First-principles data

Sc2Pt2GaAl3 (Cm) by DFT (r2SCAN) → states at the Fermi level 0.36 per eV per atom
trigonal C$_3$N$_3$P$_2$Ti$_8$ (P-3m1) by DFT (r2SCAN) → states at the Fermi level 0.29 per eV per atom
tetragonal intermetallic Zr$_2$In$_5$ (P4/mbm) by DFT (r2SCAN) → states at the Fermi level 0.52 per eV per atom
tetragonal Al$_2$IrNi$_2$PdTi$_2$ (P-4m2) by DFT (r2SCAN) → states at the Fermi level 0.68 per eV per atom
monoclinic MnRh$_2$Se$_2$Te$_2$ (C2/m) by DFT (r2SCAN) → states at the Fermi level 0.070 per eV per atom
Ca2ScRhO6 (P21/c) by DFT (r2SCAN) → states at the Fermi level 0.35 per eV per atom
K4NaCe3O8 (R-3m) by r2SCAN+U → states at the Fermi level 0.68 per eV per atom
ScZr4Ti (P-1) by DFT (r2SCAN) → states at the Fermi level 0.80 per eV per atom
rhombohedral scandium hafnium selenide (ScHf$_4$Se$_8$) (R-3m) by DFT (r2SCAN) → states at the Fermi level 0.34 per eV per atom
Ca3Al4Si6 (P-3m1) by DFT (r2SCAN) → states at the Fermi level 0.12 per eV per atom
YScB4 (P6/mmm) by DFT (r2SCAN) → states at the Fermi level 0.29 per eV per atom
orthorhombic thallium nickel plutonium sulfide (TlNiPuS$_3$) (Cmcm) by DFT (r2SCAN) → states at the Fermi level 0.27 per eV per atom
orthorhombic intermetallic Dy$_3$Cu$_4$Sn$_4$ (Immm) by DFT (r2SCAN) → states at the Fermi level 0.19 per eV per atom
orthorhombic intermetallic Sc$_3$Zn$_3$Ga$_2$ (Cmcm) by DFT (r2SCAN) → states at the Fermi level 0.57 per eV per atom
tetragonal intermetallic YSc$_4$Mg$_{15}$ (P4/mmm) by DFT (r2SCAN) → states at the Fermi level 0.86 per eV per atom
orthorhombic cobalt tantalum selenide (CoTa$_2$Se$_5$) (Cmcm) by r2SCAN+rVV10 → states at the Fermi level 0.24 per eV per atom
monoclinic intermetallic Ba$_8$Mg$_2$Au (C2/m) by DFT (r2SCAN) → states at the Fermi level 0.81 per eV per atom
hexagonal titanium nickel antimonide (Ti$_2$NiSb$_2$) (P6$_3$/mmc) by DFT (r2SCAN) → states at the Fermi level 0.44 per eV per atom
orthorhombic intermetallic Sc$_6$Fe$_2$Ga (Immm) by DFT (r2SCAN) → states at the Fermi level 0.78 per eV per atom
YPd3Ga4 (P4/mmm) by DFT (r2SCAN) → states at the Fermi level 0.46 per eV per atom
tetragonal ytterbium manganese iridium germanide (YbMnIrGe$_2$) (I-4m2) by DFT (r2SCAN) → states at the Fermi level 0.86 per eV per atom
tetragonal lanthanum rhodium indium germanide (La$_2$Rh$_4$InGe$_3$) (P-4m2) by DFT (r2SCAN) → states at the Fermi level 0.66 per eV per atom
PrCu2Sn2 (P4/nmm, No. 129) by DFT (r2SCAN) → states at the Fermi level 0.33 per eV per atom
orthorhombic intermetallic V$_5$W$_3$ (Cmmm) by DFT (r2SCAN) → states at the Fermi level 1.08 per eV per atom
monoclinic intermetallic Y$_2$MgRh$_2$ (C2/c) by DFT (r2SCAN) → states at the Fermi level 0.51 per eV per atom
cubic intermetallic Ca$_2$ZnIn (Fm-3m) by DFT (r2SCAN) → states at the Fermi level 0.50 per eV per atom
tetragonal intermetallic Pd$_{15}$AuIn$_4$ (P4/mmm) by DFT (r2SCAN) → states at the Fermi level 0.69 per eV per atom
rhombohedral intermetallic Sr$_2$LaMg$_2$In$_2$ (R-3m) by DFT (r2SCAN) → states at the Fermi level 0.40 per eV per atom
Y2Pt3InGa4 (P-4m2) by DFT (r2SCAN) → states at the Fermi level 0.45 per eV per atom
orthorhombic intermetallic NbVNiRh (Pmmm) by DFT (r2SCAN) → states at the Fermi level 0.74 per eV per atom
cubic intermetallic TiNiRhIn (F-43m) by DFT (r2SCAN) → states at the Fermi level 0.34 per eV per atom
tetragonal intermetallic Ti$_2$WIn (P4/mmm) by DFT (r2SCAN) → states at the Fermi level 0.60 per eV per atom